First-principles data

Within r2SCAN, K2Pu2O7 (space group C2/c) is found to have a √⟨u_a²⟩ of O at 298 K of 0.119 Å, an RMS atomic displacement (O, b axis, 298 K) of 0.121 Å and an rms displacement of O along c at 298 K of 0.111 Å.
BaMnSi2S6 (space group C2/c, No. 15) was studied in r2SCAN, where its √⟨u_a²⟩ of Si at 298 K equals 0.085 Å, its RMS atomic displacement (Si, b axis, 298 K) equals 0.097 Å, its rms displacement of Si along c at 298 K equals 0.089 Å, its √⟨u_a²⟩ of S at 298 K equals 0.107 Å, its RMS atomic displacement (S, b axis, 298 K) equals 0.109 Å and its rms displacement of S along c at 298 K equals 0.105 Å.
KAgP2O6 (space group P2_1/c, No. 14) was studied in r2SCAN, where its √⟨u_a²⟩ of P at 298 K equals 0.118 Å, its RMS atomic displacement (P, b axis, 298 K) equals 0.111 Å, its rms displacement of P along c at 298 K equals 0.109 Å, its √⟨u_a²⟩ of O at 298 K equals 0.144 Å, its RMS atomic displacement (O, b axis, 298 K) equals 0.139 Å and its rms displacement of O along c at 298 K equals 0.139 Å.
Within r²SCAN+U, Ba2YWO6 (space group P4_2/m, No. 84) is found to have an rms displacement of Ba along c at 298 K of 0.088 Å, a r.m.s. amplitude of thermal vibration of Ba transverse to the c-axis at T = 298 K of 0.089 Å, an rms displacement of Y along c at 298 K of 0.060 Å, a r.m.s. amplitude of thermal vibration of Y transverse to the c-axis at T = 298 K of 0.060 Å, an rms displacement of W along c at 298 K of 0.053 Å and a r.m.s. amplitude of thermal vibration of W transverse to the c-axis at T = 298 K of 0.053 Å.
Ba2CdS3 (space group Pnma, No. 62) was studied in r²SCAN+rVV10, where its √⟨u_a²⟩ of S at 298 K equals 0.103 Å, its RMS atomic displacement (S, b axis, 298 K) equals 0.102 Å and its rms displacement of S along c at 298 K equals 0.107 Å.
Within r2SCAN, CaB2S4 (space group Pbcn) is found to have a √⟨u_a²⟩ of S at 298 K of 0.103 Å, an RMS atomic displacement (S, b axis, 298 K) of 0.105 Å and an rms displacement of S along c at 298 K of 0.183 Å.
Within r2SCAN, Cs2K2RuO4 (space group C2/m, No. 12) is found to have a √⟨u_a²⟩ of Cs at 298 K of 0.125 Å, an RMS atomic displacement (Cs, b axis, 298 K) of 0.129 Å, an rms displacement of Cs along c at 298 K of 0.135 Å, a √⟨u_a²⟩ of K at 298 K of 0.163 Å, an RMS atomic displacement (K, b axis, 298 K) of 0.131 Å and an rms displacement of K along c at 298 K of 0.140 Å.
Within r2SCAN, Ba2NiN2 (space group I4/mmm) is found to have an rms displacement of Ba along c at 298 K of 0.097 Å, a r.m.s. amplitude of thermal vibration of Ba transverse to the c-axis at T = 298 K of 0.096 Å, an rms displacement of Ni along c at 298 K of 0.093 Å, a r.m.s. amplitude of thermal vibration of Ni transverse to the c-axis at T = 298 K of 0.092 Å, an rms displacement of N along c at 298 K of 0.099 Å and a r.m.s. amplitude of thermal vibration of N transverse to the c-axis at T = 298 K of 0.119 Å.
Within r²SCAN+rVV10, FrCmCl4 (space group P-1, No. 2) is found to have a √⟨u_a²⟩ of Cl at 298 K of 0.169 Å, an RMS atomic displacement (Cl, b axis, 298 K) of 0.151 Å and an rms displacement of Cl along c at 298 K of 0.147 Å.
ZnNiP2O7 (space group P-1) was studied in r²SCAN+U, where its √⟨u_a²⟩ of P at 298 K equals 0.061 Å, its RMS atomic displacement (P, b axis, 298 K) equals 0.060 Å, its rms displacement of P along c at 298 K equals 0.068 Å, its √⟨u_a²⟩ of O at 298 K equals 0.082 Å, its RMS atomic displacement (O, b axis, 298 K) equals 0.078 Å and its rms displacement of O along c at 298 K equals 0.088 Å.
Zr2Fe3Ge (space group P6_3/mmc, No. 194) was studied in r2SCAN, where its rms displacement of Zr along c at 298 K equals 0.067 Å, its r.m.s. amplitude of thermal vibration of Zr transverse to the c-axis at T = 298 K equals 0.066 Å, its rms displacement of Fe along c at 298 K equals 0.064 Å, its r.m.s. amplitude of thermal vibration of Fe transverse to the c-axis at T = 298 K equals 0.064 Å, its rms displacement of Ge along c at 298 K equals 0.064 Å and its r.m.s. amplitude of thermal vibration of Ge transverse to the c-axis at T = 298 K equals 0.067 Å.
SrMnSbF (space group P4/nmm) was studied in r2SCAN, where its rms displacement of F along c at 298 K equals 0.112 Å and its r.m.s. amplitude of thermal vibration of F transverse to the c-axis at T = 298 K equals 0.107 Å.
Sr2Cu2ZrSe5 (space group C2/m) was studied in r2SCAN, where its √⟨u_a²⟩ of Sr at 298 K equals 0.123 Å, its RMS atomic displacement (Sr, b axis, 298 K) equals 0.096 Å, its rms displacement of Sr along c at 298 K equals 0.165 Å, its √⟨u_a²⟩ of Cu at 298 K equals 0.120 Å, its RMS atomic displacement (Cu, b axis, 298 K) equals 0.130 Å and its rms displacement of Cu along c at 298 K equals 0.119 Å.
Within r²SCAN+rVV10, Cs2Se (space group Pnma) is found to have a √⟨u_a²⟩ of Cs at 298 K of 0.210 Å, an RMS atomic displacement (Cs, b axis, 298 K) of 0.190 Å, an rms displacement of Cs along c at 298 K of 0.182 Å, a √⟨u_a²⟩ of Se at 298 K of 0.202 Å, an RMS atomic displacement (Se, b axis, 298 K) of 0.174 Å and an rms displacement of Se along c at 298 K of 0.172 Å.
ScCoAl5 (space group P4/mmm) was studied in r2SCAN, where its rms displacement of Sc along c at 298 K equals 0.063 Å, its r.m.s. amplitude of thermal vibration of Sc transverse to the c-axis at T = 298 K equals 0.065 Å, its rms displacement of Co along c at 298 K equals 0.068 Å, its r.m.s. amplitude of thermal vibration of Co transverse to the c-axis at T = 298 K equals 0.060 Å, its rms displacement of Al along c at 298 K equals 0.073 Å and its r.m.s. amplitude of thermal vibration of Al transverse to the c-axis at T = 298 K equals 0.079 Å.
Al2Sn(BO3)2F2 (space group I4_1/amd, No. 141) was studied in r2SCAN, where its rms displacement of O along c at 298 K equals 0.092 Å, its r.m.s. amplitude of thermal vibration of O transverse to the c-axis at T = 298 K equals 0.082 Å, its rms displacement of F along c at 298 K equals 0.093 Å and its r.m.s. amplitude of thermal vibration of F transverse to the c-axis at T = 298 K equals 0.090 Å.